{"formula": "LiCuZn4", "sg": "P-3m1, trigonal", "xc": "r²SCAN", "cell volume (Z = 1) [Å³]": 79.14, "volume per atom [Å³]": 13.19}
{"formula": "Zr4B2TeSe", "sg": "P-6m2, hexagonal", "xc": "TPSS", "cell volume V [Å³]": 146.7, "number of formula units Z": 1}
{"formula": "TiVO4", "sg": "Cmcm, orthorhombic", "xc": "SevenNet-0 (machine-learned potential)", "cell volume V [Å³]": 300.6, "number of atoms in the cell": 24, "volume per atom [Å³]": 12.52}
{"formula": "CaTiSnO5", "sg": "C2/c, monoclinic", "xc": "HSE06", "volume of the conventional unit cell [Å³]": 427.1, "number of formula units Z": 4}